Computed values

Q: What does r2SCAN meta-GGA give for V$_2$Rh$_9$Al [P4/mmm, no. 123]?
A: The bulk modulus B is 262 GPa.

Task: estimate the HSE06 + SOC result for negative charge carriers (e⁻) in MgH$_4$C$_4$O$_6$ [C2/c, no. 15].
Answer: Seebeck coefficient (1e+18 cm⁻³ doping, 600 K) -761 μV K⁻¹, Seebeck coefficient (1e+19 cm⁻³ doping, 600 K) -563 μV K⁻¹, Seebeck coefficient (1e+20 cm⁻³ doping, 600 K) -364 μV K⁻¹ and Seebeck coefficient (1e+21 cm⁻³ doping, 600 K) -163 μV K⁻¹

Q: What does DFT (PBEsol) give for Ir$_6$Zn$_3$ZrAl$_2$ [Immm, no. 71] (+1.5% (100) biaxial strain, out-of-plane dimension fixed)?
A: The electronic density of states near the Fermi level (within about 0.4 eV) is 0.254 states/eV per atom, the strain energy E$_s$ is 10.40 meV per atom and the mean in-plane stress (negative in compression) is 7.570 GPa.

Task: estimate the HSE06 + SOC result for negative charge carriers (e⁻) in Y$_3$In$_3$TiS$_8$ [R$\bar{3}$m, no. 166].
Answer: Seebeck coefficient (1e+18 cm⁻³ doping, 900 K) 122 μV K⁻¹, Seebeck coefficient (1e+19 cm⁻³ doping, 900 K) -37 μV K⁻¹, Seebeck coefficient (1e+20 cm⁻³ doping, 900 K) -226 μV K⁻¹ and Seebeck coefficient (1e+21 cm⁻³ doping, 900 K) -108 μV K⁻¹

Q: What does r2SCAN meta-GGA give for Pt6SiGe3 [C2/m] (-0.8% uniaxial strain along [100])?
A: The lowest optical-branch frequency at the BZ center (negative for an imaginary mode) is 43.06 cm^-1.

Task: estimate the r2SCAN with HSE06 band edges result for V$_{\mathrm{Se}}$ in Cu$_2$Al$_2$TeSe$_3$ [C2, no. 5] (Wyck. 4c, x/a = 0.25, y/b = 0.26, z/c = 0.75) (remark: further charges may be stable).
Answer: emission bandwidth at room temperature for hole capture by a center of charge -1 0.24 eV

Q: What does HSE06 hybrid DFT give for MgZn$_3$S$_4$ [R3m, no. 160]?
A: The ΔH$_f$ is -1.09 eV/atom.

Task: estimate the r2SCAN meta-GGA result for LaIrAl$_4$ [Pmma, no. 51].
Answer: mean atoms-in-molecules (AIM) charge on La 1.29 e, mean atoms-in-molecules (AIM) charge on Ir -5.16 e and mean atoms-in-molecules (AIM) charge on Al 0.97 e

Q: What does MACE-MPA-0 (machine-learned potential) give for SrPdAuSi$_2$ [I$\bar{4}$m2, no. 119] (-2.4% strain applied along the [110] axis) (remark: without LO-TO splitting)?
A: The top zone-centre optical mode is 315 cm^-1.

Q: What does r2SCAN meta-GGA give for Mn$_3$Ir [Pmmn, no. 59]?
A: The Fermi-level DOS including spin-orbit effects is 0.56 per eV per atom and the cohesive energy per atom with spin-orbit coupling (SOC) is 4.36 eV/atom.

Q: What does r2SCAN+rVV10 shifted to the HSE06 gap give for CsMg$_4$BiSb$_2$ [P4/mmm, no. 123]?
A: The computed E$_{onset}$ − E$_g$ is 0.91 eV, the E$_{onset}$ (direct absorption, α = 10/μm) is 2.59 eV, the direct optical absorption coefficient α at λ = 589 nm is 1.2 per μm and the ideal solar conversion efficiency of a 0.5 micron thick PV cell without phonon-assisted absorption is 12.4 %.

Q: What does r2SCAN+rVV10 give for amorphous Al-La-O (cation ratio Al:La = 54:46) (remark: a learned potential made the glass)?
A: The high-frequency relative permittivity (ε$_∞$) is 3.49 and the zero-frequency dielectric constant is 16.5.

Q: What does r2SCAN+rVV10 give for C$_{18}$H$_{36}$I$_{20}$N$_4$ [P$\bar{1}$, no. 2]?
A: The hole mass along the b-axis is 0.77 mₑ, the hole effective mass at 3 degrees from the crystallographic c direction is 21 mₑ and the m$_h$ at 2° to the (100) plane normal is 31 mₑ.

Task: estimate the PBEsol on HSE06 bands + SOC result for negative charge carriers (e⁻) in stibnite Sb$_2$S$_3$.
Answer: a-axis drift mobility (300 K) 7.4 cm²/Vs, drift mobility along the b axis at room temperature 73 cm²/Vs and carrier drift mobility in the c direction at room temperature 13 cm²/Vs

Q: What does r2SCAN meta-GGA give for GaSiBO5 [P21/c]?
A: The computed band gap is 5.23 eV.

Q: What does DFT-LDA give for NiTaF6 [C2/m] (remark: doubtful: it includes the strain energy of another functional's geometry)?
A: The ΔH$_f$ is -2.84 eV/atom.